First-principles data

[r2SCAN] MoPt2Ni2 [C2/m, monoclinic]: unit cell volume = 133.7 Å³, number of formula units Z = 2, volume per atom = 13.37 Å³